Computed values

## tungsten rhenium carbide WRe₂C (P6₃/mmc)
r2SCAN meta-GGA results
magnetic moment per formula unit: 0.00 μB

## olivine dicobalt silicate
AM05 results
remark: in its own antiferromagnetic order
magnetic moment per formula unit: 0.00 μB